We ran rVV10 on CTe2 (carbon ditelluride) (R-3m) and found that its volume of the unit cell (hexagonal axes) is 312.6 Å³, its number of atoms in the cell is 9 and its volume per atom is 34.74 Å³.
When PbTe (lead(II) telluride) (P63/mmc) is calculated with DFT (LDA), the cell volume (Z = 2) is 130.8 Å³.
When PbSb2O6-type strontium metaantimonate is calculated with LAK, the volume of the unit cell (Z = 1) is 131.8 Å³.
When SrBiSbO6 (P312) is calculated with r2SCAN+rVV10, the unit cell volume (Z = 1) is 135.5 Å³.
When YSc2O3 (P-3m1) is calculated with DFT-r2SCAN, the cell volume V is 72.20 Å³, the number of atoms in the cell is 6 and the volume per atom is 12.03 Å³.
We ran r2SCAN+rVV10 on Pd6TeSe7 (Cm) and found that its cell volume V is 557.2 Å³, its number of atoms in the cell is 28 and its volume per atom is 19.90 Å³.
We ran PET-OMat-S (machine-learned potential) on IrB (iridium monoboride) (P63/mmc) and found that its volume of the unit cell is 42.48 Å³ and its number of formula units Z is 2.
We ran DFT-r2SCAN on Zr5FeAu2 (Cmcm) and found that its volume of the unit cell is 643.2 Å³ and its number of atoms in the cell is 32.